{"compound": "rock-salt NiO", "system": "start: r²SCAN", "method": "DFT (r2SCAN)", "energy gap Eg of the r²SCAN calculation used as input to G₀W₀ [eV]": 2.32}